Crystal  Space group  Theory  Result
GeSi2N4  Pm  PET-MAD-S 1.6 (machine-learned potential)  cell volume V (14 atoms) 153.9 Å³
tantalum niobium carbide (Ta$_{4}$Nb$_{3}$C$_{7}$)  R3m, rhombohedral  PET-OMat-S (machine-learned potential)  cell volume V (hexagonal axes) 475.2 Å³; number of atoms in the cell 42